Computed values

Within r²SCAN, sodium azide (NaN<sub>3</sub>) (Pa-3) is found to have a formation energy from the elements of -0.11 eV atom⁻¹. Experiment gives NaN3 (R-3m) a formation enthalpy of 22 kJ/mol, or 0.057 eV/atom (298 K).

Within r²SCAN, NiIr2Zn8 (Immm) is found to have a mean Bader charge on nickel atoms of -0.27 e, a mean Bader charge on iridium atoms of -1.12 e and a mean Bader charge on zinc atoms of 0.31 e.

AgZnF<sub>6</sub> (R-3) was studied in r²SCAN, where its V<sub>zz</sub> at the F nucleus equals 25.3 ×10²¹ V/m² and its EFG asymmetry parameter η at the F site equals 0.17.

Within r2SCAN+rVV10, C36H42Cr (C2) is found to have a μ<sub>0M</sub> of 0.035 T.

CsLiPbBr4 (P21/m) was studied in r2SCAN+rVV10 shifted to the HSE06 gap, where its refractive index extrapolated to infinite wavelength equals 1.95, its optical dielectric constant equals 3.79, its refractive index at 589 nm equals 2.01, its double refraction at long wavelengths equals 0.089, its birefringence (λ = 589 nm) equals 0.098 and its Abbe number equals 20.

Sc<sub>3</sub>Mg<sub>3</sub>Pt<sub>2</sub>Au (P-62m) was studied in r²SCAN, where its elastic stiffness constant C<sub>11</sub> equals 108 GPa, its elastic stiffness constant C<sub>12</sub> equals 98.3 GPa, its elastic stiffness constant C<sub>13</sub> equals 89.7 GPa, its elastic stiffness constant C<sub>33</sub> equals 107 GPa and its elastic stiffness constant C<sub>44</sub> equals 34.4 GPa.

Within r²SCAN, the 119Sn Mössbauer resonance in Cu<sub>4</sub>Sn<sub>2</sub>S<sub>5</sub> (R-3m) is found to have a Sn isomer shift δ (vs. CaSnO<sub>3</sub> or SnO<sub>2</sub>) of 3.74 mm/s, a tin quadrupole splitting Δ of -0.03 mm/s, a V<sub>zz</sub> at the Sn nucleus of 0.37 ×10²¹ V/m² and an EFG asymmetry parameter η at the Sn site of 0.00.

NiRh3Zn6 (P21/m) was studied in r²SCAN, where its ρ × λ (worst axis) equals 22.6 ×10⁻¹⁶ Ω m².

La<sub>2</sub>Ni<sub>9</sub>In (Cmmm) was studied in r²SCAN, where its density of states at the Fermi level equals 0.73 per eV per atom.

Within r²SCAN, SrGe<sub>8</sub>O<sub>2</sub> (11-21) (P-3m1) is found to have a γ<sub>surf</sub> of 1.04 J m-2.

Within r²SCAN, Cu<sub>2</sub>ZnSiSeS<sub>3</sub> (Cm) (remark: signs depend on the cell's orientation) is found to have a second-order non-linear optical coefficient d31 of 6.41 pm/V, a second-order non-linear optical coefficient d33 of 4.91 pm/V, a second-order non-linear optical coefficient d32 of -2.97 pm/V, a second-order non-linear optical coefficient d13 of 1.81 pm/V, a second-order non-linear optical coefficient d11 of -1.22 pm/V and a second-order non-linear optical coefficient d12 of 0.50 pm/V.

Within r²SCAN, Ba<sub>3</sub>Rh<sub>2</sub>H<sub>12</sub> (P-3m1) is found to have a formation energy from the elements of -0.60 eV atom⁻¹.

Pm-3m SrTiO3(110) on Fd-3m Ge(110), fit 2 was studied in r2SCAN+rVV10, where its ideal work of separation equals 1.29 J m-2, its minimum atom–atom distance between film and substrate equals 1.90 Å and its interface dipole potential step ΔV equals -1.16 eV.

Within r²SCAN, La2ScRhO6 (P21/c) is found to have a dimensionless Fröhlich coupling strength for electrons of 2.34, a binding energy of the electron polaron of 143 meV and a ⟨ħω_LO⟩ of 59 meV.

Within r²SCAN, MgCdZnO<sub>3</sub> (Cc) is found to have a net spin moment of 0.00 μB/atom.

B-site Be adjacent to N-site O in boron nitride (BN) (F-43m) was studied in HSE06 (remark: shallow levels aren't counted), where its most favorable charge state for all E<sub>F</sub> from VBM to CBM equals 0 e.

sodium manganate(VII) (NaMnO<sub>4</sub>) (P2<sub>1</sub>/c) was studied in r2SCAN + SOC, where its VB spin splitting equals 0.00 meV, its valence-band spin-splitting coefficient α equals 0.00 eV Å, its spin-orbit-induced spin splitting in the conduction band equals 0.00 meV and its SOC-induced spin-splitting parameter α (conduction band) equals 0.00 eV Å.

Within r²SCAN, ZrPtZnIn (F-43m) is found to have a Fermi-level density of states g(E<sub>F</sub>) in the presence of SOC of 0.36 per eV per atom.

Within r2SCAN+rVV10, zirconium disulfide/MoTeSe bilayer is found to have an interfacial binding energy (E<sub>b</sub>) of 15.8 meV/Å^2, a d<sub>int</sub> of 3.35 Å and a potential step due to the interface dipole of 0.115 eV.

Within GW (G₀W₀@HSE06), C3HClO3 (P21/c) is found to have a theoretical band-gap energy of 8.15 eV.

Within mBEEF, BaMgAu (P-62m) is found to have a near-Fermi-level density of states (DOS, window half-width ≈ 0.4 eV) of 0.667 states/eV per atom.

BaAg<sub>2</sub>MnV<sub>2</sub>O<sub>8</sub> (0001) (P-3) (terminated by a half layer of Ba, with O beneath, from the bulk band edges) was studied in r2SCAN+U, where its surface electron affinity equals 1.97 eV.

RbMn(CN)<sub>3</sub> (P2<sub>1</sub>/c) was studied in r²SCAN, where its average Bader volume per Rb atom equals 28.5 Å^3, its average Bader volume per Mn atom equals 8.8 Å^3, its average Bader volume per C atom equals 11.2 Å^3 and its average Bader volume per N atom equals 20.4 Å^3.

P-site Si in LaPS (Pnma) (6.25% Si substitution) was studied in HSE06, where its theoretical maximum gap around the Fermi energy equals 0.578 eV, its theoretical energy gap between occupied and unoccupied states equals 0.578 eV, its net spin magnetization integrated over the cell equals 1 μB and its maximum spin magnetic moment on a single atom equals 0.175 μB.

lunar caustic (AgNO<sub>3</sub>) (R3c) was studied in r²SCAN, where its NLO coefficient d<sub>powder</sub> equals 10.6 pm/V, its largest nonlinear optical coefficient d with fundamental and second harmonic polarised in the same direction equals 15.5 pm/V and its Miller's rule coefficient Δ equals 0.745 pm/V.

Zr3Ir2Au3 (P-62m) was studied in r²SCAN, where its Fermi-level density of states g(E<sub>F</sub>) in the presence of SOC equals 0.50 per eV per atom.

Y8C3NSe4 (R-3m) was studied in r²SCAN, where its density of states at the Fermi level equals 0.15 per eV per atom.

Within r²SCAN, La<sub>2</sub>Ir<sub>2</sub>Si<sub>2</sub>B (C2/m) is found to have a theoretical band-gap energy of 0.00 eV.

P6<sub>3</sub>/mmc niobium gallium carbide (0001)/Fm-3m titanium carbide (100) was studied in r2SCAN+rVV10, where its ideal work of separation equals 4.28 J m-2, its minimum atom–atom distance between film and substrate equals 2.23 Å and its work function of the film minus that of the substrate equals 0.226 eV.

Within r²SCAN, the (010) surface of LiTa3O8 (C2/c) (ending in 2 O over 2 O and 2 Ta, from the bulk band edges) is found to have a surface electron affinity of 5.53 eV.

Within r²SCAN, palladium triphosphide (PdP<sub>3</sub>) (Im-3) is found to have an optical reflectivity R at 450 nm of 51 %, an optical reflectivity R at 550 nm of 57 %, an optical reflectivity R at 633 nm of 50 % and an optical reflectivity R at 650 nm of 48 %.

Within r²SCAN, RaSr<sub>3</sub>Pd<sub>2</sub>O<sub>4</sub>F<sub>4</sub> (P4mm) is found to have a nearest-neighbour bond length d(Pd–O) of 2.04 Å, a nearest-neighbour bond length d(Sr–F) of 2.48 Å and a nearest-neighbour bond length d(Ra–F) of 2.69 Å.